{"compound": "Ca2Pt4Zn3Ge", "space_group": "P-4m2", "method": "DFT (r2SCAN)", "total DOS at the Fermi energy calculated with SOC [per eV per atom]": 0.34}
{"compound": "Au8In2Ge", "space_group": "Immm", "method": "DFT (r2SCAN)", "total DOS at the Fermi energy calculated with SOC [per eV per atom]": 0.35}
{"compound": "Ba3PtAs", "space_group": "P21/c", "method": "r2SCAN+rVV10", "total DOS at the Fermi energy calculated with SOC [per eV per atom]": 0.48}
{"compound": "CrNi14Sb", "space_group": "P4/mmm", "method": "DFT (r2SCAN)", "total DOS at the Fermi energy calculated with SOC [per eV per atom]": 1.20}
{"compound": "VPt2Zn", "space_group": "P4/mmm", "method": "DFT (r2SCAN)", "total DOS at the Fermi energy calculated with SOC [per eV per atom]": 0.38, "E_coh (SOC) [eV atom⁻¹]": 4.74}
{"compound": "NpC", "space_group": "R-3m", "method": "DFT (r2SCAN)", "total DOS at the Fermi energy calculated with SOC [per eV per atom]": 0.88}
{"compound": "Bi3AsTe3", "space_group": "P21/m", "method": "r2SCAN+rVV10", "total DOS at the Fermi energy calculated with SOC [per eV per atom]": 0.10}
{"compound": "Y2Rh5Ge2Bi", "space_group": "P4/mbm", "method": "DFT (r2SCAN)", "total DOS at the Fermi energy calculated with SOC [per eV per atom]": 0.66}
{"compound": "W2IrPt", "space_group": "Pmm2", "method": "DFT (r2SCAN)", "total DOS at the Fermi energy calculated with SOC [per eV per atom]": 0.45, "E_coh (SOC) [eV atom⁻¹]": 6.96}
{"compound": "Y8P3Te3S", "space_group": "R-3m", "method": "r2SCAN+rVV10", "total DOS at the Fermi energy calculated with SOC [per eV per atom]": 0.39}
{"compound": "Tl3Co2Cl8", "space_group": "C2/m", "method": "r2SCAN+U+rVV10", "total DOS at the Fermi energy calculated with SOC [per eV per atom]": 0.37}
{"compound": "CaPt2GaSi", "space_group": "P4/nmm", "method": "DFT (r2SCAN)", "total DOS at the Fermi energy calculated with SOC [per eV per atom]": 0.53}
{"compound": "Ba3Au2Al4", "space_group": "C2/m", "method": "DFT (r2SCAN)", "total DOS at the Fermi energy calculated with SOC [per eV per atom]": 0.62}
{"compound": "Ba2GeSbSe5", "space_group": "Cmc21", "method": "r2SCAN+rVV10", "total DOS at the Fermi energy calculated with SOC [per eV per atom]": 0.09}
{"compound": "Ca3Rh2Bi3", "space_group": "Cmcm", "method": "r2SCAN+rVV10", "total DOS at the Fermi energy calculated with SOC [per eV per atom]": 0.47}
{"compound": "PdPt5As", "space_group": "P4/mmm", "method": "DFT (r2SCAN)", "total DOS at the Fermi energy calculated with SOC [per eV per atom]": 0.78}
{"compound": "Hf2Zn3Al", "space_group": "P63/mmc", "method": "DFT (r2SCAN)", "total DOS at the Fermi energy calculated with SOC [per eV per atom]": 0.50, "E_coh (SOC) [eV atom⁻¹]": 3.70}
{"compound": "V2Pd9Te", "space_group": "P4/mmm", "method": "DFT (r2SCAN)", "total DOS at the Fermi energy calculated with SOC [per eV per atom]": 0.59}
{"compound": "Sc5SnGe2", "space_group": "I4/mcm", "method": "DFT (r2SCAN)", "total DOS at the Fermi energy calculated with SOC [per eV per atom]": 0.74}
{"compound": "eta-Hf3N2", "space_group": "R-3m", "method": "DFT (r2SCAN)", "total DOS at the Fermi energy calculated with SOC [per eV per atom]": 0.25, "E_coh (SOC) [eV atom⁻¹]": 7.14}
{"compound": "Li3Rh2PaS6", "space_group": "C2/m", "method": "DFT (r2SCAN)", "total DOS at the Fermi energy calculated with SOC [per eV per atom]": 0.23}
{"compound": "TlCr2OsO8", "space_group": "Cmmm", "method": "r2SCAN+U", "total DOS at the Fermi energy calculated with SOC [per eV per atom]": 0.25}
{"compound": "Ta2CAs", "space_group": "R3m", "method": "DFT (r2SCAN)", "total DOS at the Fermi energy calculated with SOC [per eV per atom]": 0.40}
{"compound": "TaRhZn2", "space_group": "P4mm", "method": "DFT (r2SCAN)", "total DOS at the Fermi energy calculated with SOC [per eV per atom]": 0.28, "E_coh (SOC) [eV atom⁻¹]": 4.22}
{"compound": "Cu6BeSnS8", "space_group": "F-43m", "method": "DFT (r2SCAN)", "total DOS at the Fermi energy calculated with SOC [per eV per atom]": 0.67}
{"compound": "LaHfSe3", "space_group": "C2/m", "method": "r2SCAN+rVV10", "total DOS at the Fermi energy calculated with SOC [per eV per atom]": 0.35}
{"compound": "ScTiIr", "space_group": "P-62m", "method": "DFT (r2SCAN)", "total DOS at the Fermi energy calculated with SOC [per eV per atom]": 1.07, "E_coh (SOC) [eV atom⁻¹]": 5.83}
{"compound": "Sc5Ga2Sn", "space_group": "I4/mcm", "method": "DFT (r2SCAN)", "total DOS at the Fermi energy calculated with SOC [per eV per atom]": 0.65}
{"compound": "Hf2NbCo2", "space_group": "Immm", "method": "DFT (r2SCAN)", "total DOS at the Fermi energy calculated with SOC [per eV per atom]": 0.80, "E_coh (SOC) [eV atom⁻¹]": 5.70}
{"compound": "MnPt5", "space_group": "Cmmm", "method": "DFT (r2SCAN)", "total DOS at the Fermi energy calculated with SOC [per eV per atom]": 0.82, "E_coh (SOC) [eV atom⁻¹]": 5.17}
{"compound": "PdPt3Ga4", "space_group": "R3", "method": "DFT (r2SCAN)", "total DOS at the Fermi energy calculated with SOC [per eV per atom]": 0.21}
{"compound": "Y3PdPt2In3", "space_group": "P-62m", "method": "DFT (r2SCAN)", "total DOS at the Fermi energy calculated with SOC [per eV per atom]": 0.58}